Simulation summary

Task: estimate the optB86b-vdW result for InSBr (space group R3m).
Answer: net moment m per formula unit 0.00 Bohr magnetons

Task: estimate the r²SCAN result for In₇HoK (space group P4/mmm) (remark: 4f moments left out).
Answer: net moment m per formula unit 0.00 Bohr magnetons

Task: estimate the r²SCAN result for Hf₃O₄H₄ (space group P2/c).
Answer: net moment m per formula unit 0.00 Bohr magnetons

Q: What does r2SCAN+D4 give for Ta₇S (space group P4/nmm)?
A: The net moment m per formula unit is 0.00 Bohr magnetons.

Task: estimate the GGA-PBEsol result for Rh₄TcSr₂B₄ (space group Fmmm) (remark: the magnetic order is undecided).
Answer: net moment m per formula unit 0.00 Bohr magnetons

Task: estimate the GGA-PBE result for Mn₆Ti₄Zr₅Hf (space group Amm2) (remark: another spin order may be lower).
Answer: net moment m per formula unit 4.2 Bohr magnetons

Task: estimate the r²SCAN result for cubic double perovskite IrYBa₂O₆.
Answer: net moment m per formula unit 2.0 Bohr magnetons

Q: What does GGA-PBEsol give for FeIr₄ (space group R3̄m) (remark: another spin order may be lower)?
A: The net moment m per formula unit is 2.39 Bohr magnetons.

Task: estimate the HSE result for Sn₂RhCo₃Sc₂ (space group Fmmm) (remark: another spin order may be lower).
Answer: net moment m per formula unit 2.21 Bohr magnetons

Q: What does r²SCAN give for Sr₂KSi₂PN₆ (space group P2₁/c)?
A: The net moment m per formula unit is 0.00 Bohr magnetons.

Task: estimate the RPBE result for NiBaF₄ (space group Cmc2₁) (remark: in its own antiferromagnetic order).
Answer: net moment m per formula unit 0.00 Bohr magnetons

Task: estimate the r2SCAN+D4 result for HClO (space group I-4).
Answer: net moment m per formula unit 0.00 Bohr magnetons

Task: estimate the PBEsol+SOC result for Co₂RuScC (space group P4/mmm) (remark: other calculations of this phase find no net moment).
Answer: net moment m per formula unit 0.95 Bohr magnetons

Q: What does r²SCAN give for Mo₈Pb₇KO₃₂ (space group I4̄)?
A: The net moment m per formula unit is 0.00 Bohr magnetons.

Task: estimate the r²SCAN result for PdFe (space group Pmma).
Answer: net moment m per formula unit 3.42 Bohr magnetons

Task: estimate the r²SCAN result for Pb₂TeO₆ (space group P312).
Answer: net moment m per formula unit 0.00 Bohr magnetons

Q: What does r2SCAN+rVV10 give for PdYSi₂ (space group Cmcm)?
A: The net moment m per formula unit is 0.00 Bohr magnetons.

Q: What does r²SCAN give for AlPd₂Ac (space group R3̄m)?
A: The net moment m per formula unit is 0.00 Bohr magnetons.

Task: estimate the r²SCAN result for RuPdEuGe₂ (space group I4̄m2) (remark: another spin order may be lower).
Answer: net moment m per formula unit 6.94 Bohr magnetons

Q: What does PBE+U give for Nb2V2O7F5 (space group P1) (remark: the magnetic order is undecided)?
A: The net moment m per formula unit is 1.00 Bohr magnetons.

Task: estimate the GGA-PBE result for tetragonal LaOF.
Answer: net moment m per formula unit 0.00 Bohr magnetons

Task: estimate the vdW-DF2 result for C15 Mo₂Zr (space group Fd3̄m).
Answer: net moment m per formula unit 0.00 Bohr magnetons

Q: What does HSE give for GaMnSbS (space group R3m) (remark: not the ground state)?
A: The net moment m per formula unit is 5.0 Bohr magnetons.

Task: estimate the r2SCAN+U+rVV10 result for CuFeO(OH)2F (space group P-1).
Answer: net moment m per formula unit 0.00 Bohr magnetons